Calculations on AlFeZr (space group Amm2, #38) with DFT-r2SCAN yield a spin polarization P of the electric current (P < 0 for minority spin) of 3 %, a min. plasma freq. over all directions of 2.25 eV, a largest principal plasma frequency of 2.48 eV, a ρ_0λ of 22.3 10⁻¹⁶ Ω m², a resistivity–mean free path product along the most favorable axis of 20.1 10⁻¹⁶ Ω m² and a (ρλ)_max (worst axis) of 26.2 10⁻¹⁶ Ω m².